r2SCAN with HSE06 band edges predicts that a La<sub>Ca</sub> center in Ba1 C2 Ca2 F2 O6 in Cmcm, orthorhombic (growth conditions giving the lowest defect formation energy) has a formation energy with Fermi level at valence band top (charge +1) of -2.85 eV, a formation energy with Fermi level at valence band top (charge 0) of 2.50 eV and a formation energy with Fermi level at valence band top (charge -1) of 6.47 eV. r2SCAN predicts that ordered Mg<sub>0.8</sub>Zn<sub>0.2</sub>Pd in P4/mmm, tetragonal has a permittivity at 633 nm (ε1) of -9.1 and a permittivity at 633 nm (ε2) of 10. r2SCAN gives Sc3MgCu2 in P4/mmm a mean Bader basin volume (Sc) of 13.5 Å³, a mean Bader basin volume (Mg) of 22.8 Å³ and a mean Bader basin volume (Cu) of 25.8 Å³. r2SCAN+rVV10 gives YPu<sub>2</sub>I<sub>6</sub> (yttrium plutonium iodide) in C2/m, monoclinic a plasma frequency of 1.06 eV, a rms Fermi velocity of 1.43 ×10⁵ m/s, a resistivity times mean free path of 91.4 ×10⁻¹⁶ Ω m², a lowest plasma frequency of 0.20 eV, a highest plasma frequency of 1.74 eV and a resistivity times mean free path along best axis of 38.6 ×10⁻¹⁶ Ω m². r2SCAN gives BaTm<sub>2</sub>O<sub>4</sub> (barium thulium oxide) in Pnma, orthorhombic a highest mode slope of 5.4 cm-1/GPa, a highest mode Gruneisen parameter of 1.25, a least Gruneisen parameter of modes from 50 cm-1 of 0.3 and a bulk modulus of 135 GPa. r2SCAN predicts that Ni2N in P4/mmm has a mean Bader charge (Ni) of 0.60 e and a mean Bader charge (N) of -1.21 e. HSE06 + SOC gives electron carriers in B4 Bi2 Ca1 O10 in P-1, triclinic a Seebeck coefficient at 300 K (doping 1e+18 per cm³) of -651 μV/K, a Seebeck coefficient at 300 K (doping 1e+19 per cm³) of -453 μV/K, a Seebeck coefficient at 300 K (doping 1e+20 per cm³) of -258 μV/K and a Seebeck coefficient at 300 K (doping 1e+21 per cm³) of -76 μV/K. In the lab, CdO (Fm-3m) shows a smallest direct gap of 2.3 eV (approximate). PBEsol gives cadmium monoxide in P6<sub>3</sub>/m, hexagonal (remark: doubtful: the gap is so narrow that the bands may be crossed or inverted) a calculated smallest direct gap of 0.130 eV. r2SCAN gives As1 Cu1 O6 Rh1 in P-31c, trigonal (remark: without LO-TO splitting) a highest zone-center phonon frequency of 665 cm⁻¹. HSE06, as a correction to r2SCAN+rVV10 gives the (2-1-16) face of PbF<sub>3</sub> (lead fluoride) in R-3, rhombohedral a surface ionisation energy by HSE06 of 8.78 eV and a surface electron affinity by HSE06 at the most stable face of 4.91 eV. r2SCAN gives As2 H1 La2 P3 Si2 in P2<sub>1</sub>, monoclinic a lattice thermal conductivity in its best direction at 300 K by the Boltzmann equation in r2SCAN of 6.29 W/(m K). r2SCAN predicts that B7 Cs1 Li4 Na2 O14 in P-1, triclinic has an elastic constant (C11) of 132 GPa, an elastic constant (C12) of 30.8 GPa, an elastic constant (C13) of 43.1 GPa, an elastic constant (C22) of 75.6 GPa, an elastic constant (C23) of 42.9 GPa and an elastic constant (C33) of 101 GPa. r2SCAN predicts that RaGdSi4N7 in P63mc has an effective density of valence states at 300 K of 1.8e+20 per cm³, a distance to the next valence band of its spin of 0.30 eV and a distance to the valence top of the other spin of 0.08 eV. r2SCAN predicts that β-lithium boronitride has a highest polar longitudinal frequency of 1823 cm-1. r2SCAN with HSE06 band edges predicts that the AlN(0001)/ScPt<sub>3</sub> interface (remark: this method failed its lab check) has an electron barrier of 3.06 eV and a hole barrier of 2.55 eV. r2SCAN+rVV10 gives amorphous Si<sub>0.64</sub>Al<sub>0.36</sub>O<sub>1.07</sub>N<sub>0.5</sub> (remark: a learned potential made the glass) a density of 2.743 g/cm³, a Young's modulus of 131.710 GPa, a mean coordination of the cations of 4.076, a mean bond length of 1.731 Å and a formation energy of -2.334 eV/atom. r2SCAN gives B2 Co5 Ge1 Mg2 in P4/mbm, tetragonal a bulk modulus of 171 GPa. HSE06 predicts that NaWF<sub>6</sub> (sodium tungsten fluoride) in C2/m, monoclinic has a calculated least direct gap of 2.15 eV. r2SCAN+rVV10 gives AuInSb (gold indium antimonide) in P3m1, trigonal a formation energy of -0.08 eV per atom. r2SCAN+rVV10 gives the Bi<sub>2</sub>Te<sub>2</sub>Se(0001)/MoSe<sub>2</sub>(0001) interface a work of separation of 0.264 J/m², a shortest distance across of 3.66 Å and an interface dipole of -0.0486 eV. r2SCAN predicts that Y4AuS2 in Cmcm has an interband ε2 (3 eV) of 6.7 and an interband ε2 (5 eV) of 6.3. r2SCAN+rVV10 predicts that Ag2TeS in P1 has a formation energy of -0.01 eV per atom. r2SCAN gives the (111) face of CrB-type scandium monosilicide a surface energy of 1.29 J/m². r2SCAN gives amorphous Fe<sub>79</sub>W<sub>7</sub>B<sub>14</sub> (at.%) (remark: a learned potential made the glass; this method failed its lab check) a vibrational thermal conductivity at 300 K of 0.81 W/(m K). r2SCAN predicts that the (101) surface of ZrTi3Cu2 in P4mm (ending in Cu over Cu and ZrTi) has a work function of 4.03 eV. MACE-MPA-0 (machine-learned potential) predicts that B1 Ga1 P2 in P-4m2, tetragonal has a shear modulus (Hill average) of 50.27 GPa, a Young's modulus (Hill average) of 128.5 GPa, an elastic constant C11 of 155.5 GPa, an elastic constant C12 of 39.11 GPa, an elastic constant C13 of 78.85 GPa and an elastic constant C33 of 179.8 GPa. vdW-DF2 gives CdZn4S3Se2 in R3m a mean electron effective mass of 0.09 electron masses. r2SCAN+rVV10 gives the trigonal SiO<sub>2</sub>(10-10)/InGaZnO<sub>4</sub>(11-20) interface a shortest distance across of 1.64 Å. r2SCAN predicts that intermetallic Pd<sub>2</sub>GaBi in Pmmn, orthorhombic has a volume of 19.3 Å³ per atom. r2SCAN with HSE06 band edges gives Hf vacancy in KHfS2F in P21/m (in the growth that favours it most) a formation energy with Fermi level at valence band top (charge +3) of 0.39 eV, a formation energy with Fermi level at valence band top (charge +2) of 0.44 eV, a formation energy with Fermi level at valence band top (charge -1) of 6.08 eV, a formation energy with Fermi level at valence band top (charge -2) of 7.46 eV and a formation energy with Fermi level at valence band top (charge -3) of 10.11 eV. r2SCAN predicts that Ag2 Ge1 Mn1 S4 in Pna2<sub>1</sub>, orthorhombic has an energy above hull of 0.0 meV/atom, a cohesive energy of 3.60 eV/atom and a density of 4.42 g/cm³. r2SCAN gives the (010) face of CaLaTi<sub>2</sub>O<sub>6</sub> (calcium lanthanum titanium oxide) in Pmn2<sub>1</sub>, orthorhombic (top layer 2 O, then La) a moment within spheres of topmost atoms (Ti) of 0.23 μB.